Calculated properties

ZrSnPtS6 (P3m1), +0.75% shear strain between [1-100] and [0001]
functional: r²SCAN+D3(BJ)
lowest Γ-point phonon frequency excluding acoustic modes (imaginary reported as negative): 23.64 cm-1

SrCoCu4 (P-6m2)
functional: PET-OMat-S (machine-learned potential)
C44: 51.94 GPa
Poisson's ratio (Voigt–Reuss–Hill average): 0.303
polycrystalline longitudinal elastic wave velocity vl: 4.561 km/s
aggregate shear-wave velocity VS: 2.424 km/s
ΘD (elastic): 323.0 K

Sr3Al2WO9 (P-3m1)
functional: r2SCAN
modulus of elasticity in shear: 109 GPa
modulus of elasticity in tension: 270 GPa
Poisson coefficient: 0.24
density: 6.28 g/cm^3
bulk modulus: 176 GPa
AU: 0.58

Na5Y4Si4O16F (I-4)
functional: r2SCAN
mean Na on-site force constant: 45 N/m
mean Y on-site force constant: 246 N/m
mean Si on-site force constant: 760 N/m
mean O on-site force constant: 276 N/m
mean F on-site force constant: 86 N/m

Ba₂CuZnSn₂ (P6̄m2, #187)
functional: r2SCAN
main component Vzz of the EFG tensor at Ba: -4.49 ×10²¹ V/m²
electric field gradient asymmetry η at the barium nucleus: 0.00
modulus of the barium nuclear quadrupole coupling e²Qq/h: 25.6 MHz
highest zero-field quadrupole resonance frequency of the Ba nuclei: 12.8 MHz
main component Vzz of the EFG tensor at Cu: 3.65 ×10²¹ V/m²
electric field gradient asymmetry η at the copper nucleus: 0.00

ordered CuAlTe₀.₅S₁.₅ (C2, #5)
functional: r2SCAN
volume per atom: 20 Å³ per atom

(011)-oriented YbCoC₂ surface (Amm2, #38), half a plane of Yb termination above Co
functional: r2SCAN
work function: 2.8 eV

ScZr2Fe (Imm2)
functional: r2SCAN
mean atoms-in-molecules (AIM) charge on Sc: 1.15 e
mean atoms-in-molecules (AIM) charge on Zr: 0.42 e
mean atoms-in-molecules (AIM) charge on Fe: -2.00 e

Rb₂KCrBr₆ (P2₁/c, #14)
functional: r²SCAN+U+rVV10
magnetisation μ0M: 0.11 T

MgGa₂SiN₄ (Pmn2₁, #31), temperature: 300, carriers: electrons, doping: 19
functional: r2SCAN
AMSET electron mobility along the second-best axis at 300 K: 620 cm² V⁻¹ s⁻¹
POP share of the total electron scattering rate at 300 K (pure crystal): 72 %
electron POP scattering rate at 300 K (undoped crystal): 7.0 per ps
electron mobility at n = 10¹⁹ cm⁻³ and 300 K (AMSET): 190 cm² V⁻¹ s⁻¹
n-type electrical conductivity from AMSET at a carrier density of 10¹⁹ cm⁻³ and T = 300 K: 305 S/cm
maximum n-type power factor along the best axis at 300 K (AMSET): 5.9 μW/(cm K²)

Sc₂Ni₄Zn₃ (Cmce, #64)
functional: r2SCAN
imaginary dielectric function ε2 (interband only) at 3 eV: 13
imaginary dielectric function ε2 (interband only) at 5 eV: 5.3

Mg2RuB6 (Pbam)
functional: r2SCAN
reflectance trough wavelength: 610 nm
R at the reflectance dip: 36 %

wurtz-kesterite Li₂ZnSnSe₄, vacant Li site (VLi), site 2a at 0.25 0.34 0.76
functional: r²SCAN with HSE06 band edges
remark: further charges may be stable
full width at half maximum of the emission band at 300 K for electron capture at charge 0: 0.33 eV

MnCo₂Ni₅ (Cmmm, #65)
functional: SCAN
magnetic moment: 1.3 μ_B/atom

hexagonal tungsten carbide (P6̄m2, #187)
functional: r2SCAN
max. phonon frequency: 756 cm-1
mean phonon frequency: 425 cm-1
Debye characteristic temperature from the first moment of the phonon spectrum: 814 K
largest frequency gap in the phonon band structure: 248 cm-1
zero-point energy (ZPE): 79.0 meV atom⁻¹
cv at 298 K: 0.177 J/g·K
measured: Debye temperature 493 K (hexagonal, calorimetric, computed per mole of metal atoms only, low-temperature specific heat)

FeMo₃S₄ (P1̄, #2)
functional: r2SCAN
magnetic moment: 0.0 μ_B/atom

Ba₂CuMnAl₂F₁₄ (C2/c, #15)
functional: r²SCAN+U
calculated Eg^dir: 1.62 eV

Zr2Pd3Ag (P4mm)
functional: r2SCAN
lightness in the CIE L*a*b* color space: 71
CIELAB a* (+ red, − green): -4
color parameter b*: 0.00
chroma in the CIE L*a*b* colour space: 4

Ba₂Au₄GaGe₃ (P4̄m2, #115)
functional: r2SCAN
calculated bandgap energy: 0.0 eV

Mg4BiPN6 (Cm)
functional: PBEsol
εs: 11

Cs₂LiMnH₆ (P3̄m1, #164)
functional: HSE06
calculated bandgap energy: 2.9 eV

MoTa₂NbC₄ (P4/mmm, #123)
functional: r2SCAN
volume per atom: 11 Å³ per atom

Nb₂S₉ (P1̄, #2), Br at the S position (BrS), site 2i at 0.4 0.09 0.21
functional: r²SCAN+rVV10 with HSE06 band edges
no-phonon line energy for electron trapping by the defect in charge state 0: 1.35 eV
E_rel (e⁻ capture at q = 0): 0.19 eV
avg. phonon energy (e⁻ capture at q = 0): 34 meV
lower-bound Huang-Rhys factor for capture of an electron by the defect with charge 0: 5.4
classical electron capture barrier ΔEb (initial charge 0): 1.84 eV
PL peak position for radiative electron capture by the 0 charge state: 1.17 eV

(110)-oriented Dy₂MgGe₂ surface (P4/mbm, #127), half a plane of Mg termination above Dy
functional: r2SCAN
outward relaxation of surface Mg atoms relative to the slab center: -0.10 Å